When TiSiC2 (R3m) is calculated with DFT-PBEsol, the enthalpy of formation is -0.09 eV/atom.
We ran r2SCAN+U on LiGaO2 (Cmc2_1) and found that its enthalpy of formation is -2.22 eV/atom.
When LiHS (Ama2) is calculated with DFT-HSE06, the enthalpy of formation is -0.85 eV/atom. Measurements on LiHS (phase not stated) find a formation enthalpy of -60.1 kcal/mol (298 K).
We ran DFT-r2SCAN on MoSi (P4/nmm) and found that its enthalpy of formation is -0.37 eV/atom.
We ran DFT-PBE on HfOS (R3m) and found that its enthalpy of formation is -2.35 eV/atom.
When SrCaFe2O4 (P4/mmm) (2 + 2 superlattice) is calculated with DFT-PBEsol, the enthalpy of formation is -2.07 eV/atom.
We ran DFT-r2SCAN on Ta2VFe3 (P6_3/mmc) and found that its enthalpy of formation is -0.14 eV/atom.
We ran DFT-r2SCAN on NaGdCu6O8 (Pm-3) and found that its enthalpy of formation is -1.30 eV/atom.